First-principles data

According to r²SCAN+rVV10, non-crystalline Ge0.39Te0.32As0.29 (remark: a learned potential made the glass) has a vibrational entropy (300 K) of 4.99 k_B per atom and an E_ZPE of 24.9 meV/atom.
At the r²SCAN+rVV10 level, non-crystalline Ge0.44Se0.27Te0.18In0.11 (remark: a learned potential made the glass) shows a vibrational entropy (300 K) of 5.09 k_B per atom and an E_ZPE of 24.1 meV/atom.
At the r²SCAN+rVV10 level, non-crystalline Se0.36Te0.34Ge0.3 (remark: a learned potential made the glass) shows a vibrational entropy (300 K) of 5.23 k_B per atom and an E_ZPE of 24.5 meV/atom.
According to r²SCAN+rVV10, amorphous Hf52Si32La16 oxynitride with 20% N (remark: a learned potential made the glass) has a vibrational entropy (300 K) of 2.30 k_B per atom and an E_ZPE of 77.6 meV/atom.
At the r²SCAN+rVV10 level, non-crystalline Se0.48Te0.29Ge0.23 (remark: a learned potential made the glass) shows a vibrational entropy (300 K) of 5.24 k_B per atom and an E_ZPE of 24.9 meV/atom.
At the r²SCAN+rVV10 level, amorphous Hf85Lu9Sr6 oxynitride with 50% N (remark: a learned potential made the glass) shows a vibrational entropy (300 K) of 2.60 k_B per atom and an E_ZPE of 65.5 meV/atom.
At the r²SCAN+rVV10 level, non-crystalline Sn0.72Ga0.28Ox (remark: a learned potential made the glass) shows a vibrational entropy (300 K) of 2.32 k_B per atom and an E_ZPE of 69.7 meV/atom.
At the r²SCAN+rVV10 level, non-crystalline SiH (atomic ratio Si:H = 74:26, ρ = 2.096 g/cm³) (remark: a learned potential made the glass) shows a vibrational entropy (300 K) of 2.04 k_B per atom and an E_ZPE of 98.0 meV/atom.